Calculated properties

GeRh₅Zr₂ [Pbam, #55] by DFT-r2SCAN => interband ε2 (3 eV) 23, interband ε2 (5 eV) 12
Al₈Hf₃Sc [R3m, #160] by DFT-r2SCAN => interband ε2 (3 eV) 16, interband ε2 (5 eV) 11
Ni2Pd2Zn3 [R-3m] by DFT-r2SCAN => interband ε2 (3 eV) 10, interband ε2 (5 eV) 5.8
Sc2Zn5In [Cmcm] by DFT-r2SCAN => interband ε2 (3 eV) 14, interband ε2 (5 eV) 9.1
Rh3PtGa [C2/c] by DFT-r2SCAN => interband ε2 (3 eV) 16, interband ε2 (5 eV) 6.3
CaIrSi₃ [I4mm, #107] by DFT-r2SCAN => interband ε2 (3 eV) 11, interband ε2 (5 eV) 8.5
In6Ga8Sn [R-3] by DFT-r2SCAN => interband ε2 (0.5 eV) 77, interband ε2 (0.75 eV) 56, interband ε2 (1 eV) 43, interband ε2 (1.25 eV) 45, interband ε2 (1.5 eV) 45, interband ε2 (2 eV) 23
La12GeSi6 [Im-3] by DFT-r2SCAN => interband ε2 (0.5 eV) 44, interband ε2 (0.75 eV) 42, interband ε2 (1 eV) 34, interband ε2 (1.25 eV) 30, interband ε2 (1.5 eV) 29, interband ε2 (2 eV) 22
Sc2CoNiGa4 [Amm2] by DFT-r2SCAN => interband ε2 (3 eV) 12, interband ε2 (5 eV) 11
Pd₅Sb₂Se₂ [C2/m, #12] by DFT-r2SCAN => interband ε2 (0.5 eV) 72, interband ε2 (0.75 eV) 71, interband ε2 (1 eV) 48, interband ε2 (1.25 eV) 39, interband ε2 (1.5 eV) 31, interband ε2 (2 eV) 17
LaTe₂Y [R3m, #160] by r2SCAN+rVV10 => interband ε2 (0.5 eV) 64, interband ε2 (0.75 eV) 40, interband ε2 (1 eV) 38, interband ε2 (1.25 eV) 16, interband ε2 (1.5 eV) 7.9, interband ε2 (2 eV) 3.5
In₇Pt₂Sr [I4/mmm, #139] by DFT-r2SCAN => interband ε2 (3 eV) 9.5, interband ε2 (5 eV) 3.9
Ca₂LaS₄Sr [P2/m, #10] by DFT-r2SCAN => interband ε2 (0.5 eV) 0.06, interband ε2 (0.75 eV) 0.22, interband ε2 (1 eV) 1.3, interband ε2 (1.25 eV) 0.67, interband ε2 (1.5 eV) 0.61, interband ε2 (2 eV) 0.79
Au₇Ca₂Mg [P-4m2, #115] by DFT-r2SCAN => interband ε2 (3 eV) 7.1, interband ε2 (5 eV) 5.2
Au₂Nb₃ [I4/mmm, #139] by DFT-r2SCAN => interband ε2 (3 eV) 16, interband ε2 (5 eV) 8.5
Rh8AuB5 [C2/m] by DFT-r2SCAN => interband ε2 (3 eV) 10, interband ε2 (5 eV) 9.6